MoVTe4 (P-6m2) | LDA | total magnetic moment per formula unit 0.71 μB
Sr3Mn2O6(O2) (Cm) | r2SCAN+U | total magnetic moment per formula unit 0.00 μB
HfBeSn (P-6m2) | optB86b-vdW | total magnetic moment per formula unit 0.00 μB
NaFeN2 (I-42d) | r²SCAN | total magnetic moment per formula unit 0.00 μB
GdB6 (Pm-3m) | RPBE (remark: in its own antiferromagnetic order) | total magnetic moment per formula unit 0.00 μB
EuRu2SiP (I4mm) | PBEsol+SOC (remark: another spin order may be lower) | total magnetic moment per formula unit 6.65 μB
InGeSiP (Cc) | r2SCAN+rVV10 | total magnetic moment per formula unit 0.00 μB
wurtzite MnTe | r²SCAN (remark: not the ground state) | total magnetic moment per formula unit 5.0 μB
SrHgO2 (R-3m) | r2SCANh | total magnetic moment per formula unit 0.00 μB
CaCrAs (P4/nmm) | r²SCAN | total magnetic moment per formula unit 0.00 μB
MnPd2Au2 (C2/m) | r²SCAN | total magnetic moment per formula unit 0.00 μB
Zr(SeO3)2 (P21) | r²SCAN | total magnetic moment per formula unit 0.00 μB
Ti2Ge3Si (Pmma) | r²SCAN | total magnetic moment per formula unit 0.00 μB
Cs2ZrF6 (Fm-3m) | r2SCAN+rVV10 | total magnetic moment per formula unit 0.00 μB
VSnPt2Se8 (C2/m) | rVV10 (remark: another spin order may be lower) | total magnetic moment per formula unit 1.4 μB
TcTe2O6 (I4cm) | HSE06 | total magnetic moment per formula unit 0.00 μB
Mg7CdAl8O8N8 (P1) | HSE06 | total magnetic moment per formula unit 0.00 μB
Na20Ag4Ge7RuSe28 (P1) | HSEsol | total magnetic moment per formula unit 0.00 μB
Mg2GaPN4 (Pmn21) | r²SCAN | total magnetic moment per formula unit 0.00 μB
ScV4N5 (R-3m) | r²SCAN | total magnetic moment per formula unit 0.00 μB
MgVMoO4 (C2221) | r2SCAN+U | total magnetic moment per formula unit 0.00 μB
BaMg2Si2O7 (Cmcm) | r2SCAN+rVV10 | total magnetic moment per formula unit 0.00 μB
Fe4AsP (P4mm) | revPBE | total magnetic moment per formula unit 0.00 μB
SnO(OH)2 (P1) | r2SCAN+rVV10 | total magnetic moment per formula unit 0.00 μB
UIrSn2 (Immm) | r²SCAN (remark: another spin order may be lower) | total magnetic moment per formula unit 2.73 μB
LiYTe2 (I-42d) | r2SCAN+rVV10 | total magnetic moment per formula unit 0.00 μB
LaSc2Te4 (Cmcm) | r2SCAN+rVV10 | total magnetic moment per formula unit 0.00 μB
Sc8MgAg2 (C2/m) | r²SCAN | total magnetic moment per formula unit 2.49 μB
CoPtNi5 (R3m) | LDA (remark: another spin order may be lower) | total magnetic moment per formula unit 4.95 μB
Rh2TiAl (Fm-3m) | r²SCAN | total magnetic moment per formula unit 0.00 μB
KEuSiS4 (P21) | r²SCAN | total magnetic moment per formula unit 6.00 μB
VBr4F (Fmm2) | r2SCAN+D4 | total magnetic moment per formula unit 0.00 μB